Simulation summary

Calculations on tavorite-type Fe(SO4)(OH) with r2SCAN+U yield a hole mass 4° off the c-axis of 1.5 m₀, a hole effective mass at 4° from the normal to the bc plane of 3.3 m₀ and a hole effective mass along b of 9.3 m₀.